DFT results

When Zr2Ti3Cr [R-3m] is calculated with r²SCAN, the unit cell volume (hexagonal axes, Z = 3) is 338.7 Å³. We ran PET-OMat-S+D3(BJ) (machine-learned potential) on In$_{3}$GaAlP$_{4}$As [Cm, #8] and found that its unit cell volume (20 atoms) is 474.6 Å³. We ran rigid-ion Morse (force field) on karrooite (MgTi2O5) [Cmcm] and found that its unit cell volume (32 atoms) is 372.8 Å³ and its volume per atom is 11.65 Å³. We ran GGA-PBEsol on the Ni-Au-In compound NiAuIn [P3m1, #156] and found that its unit cell volume is 95.31 Å³ and its number of atoms in the cell is 6. When Bi4S3Te3 [C2/m] is calculated with PBE+D3(BJ), the unit cell volume is 594.3 Å³, the number of atoms in the cell is 20 and the volume per atom is 29.71 Å³. When tetragonal CuPTe3 [P4_2/mnm] is calculated with GGA-PBEsol, the unit cell volume (20 atoms) is 524.2 Å³. We ran SevenNet-l3i5 (machine-learned potential) on the Co-Pd compound Co$_{2}$Pd$_{3}$ [R$\bar{3}$m, #166] and found that its unit cell volume (hexagonal axes) is 207.0 Å³ and its number of atoms in the cell is 15. We ran SevenNet-l3i5+D3(BJ) (machine-learned potential) on beta-CuBr and found that its unit cell volume (Z = 2) is 88.18 Å³. We ran HSE12 on Co$_{2}$NiSi$_{2}$ (cobalt nickel silicide) [R3m, #160] and found that its unit cell volume (hexagonal axes) is 155.8 Å³, its number of atoms in the cell is 15 and its volume per atom is 10.39 Å³. We ran PET-OMat-S (machine-learned potential) on TiCu2Al [P4/mmm] and found that its unit cell volume (Z = 1) is 55.29 Å³. When Na2MgSnS4 [P2/m] is calculated with r²SCAN, the unit cell volume is 162.1 Å³ and the number of atoms in the cell is 8. When hexagonal Na$_{3}$Sb is calculated with r²SCAN+rVV10, the unit cell volume is 230.0 Å³ and the number of formula units Z is 2.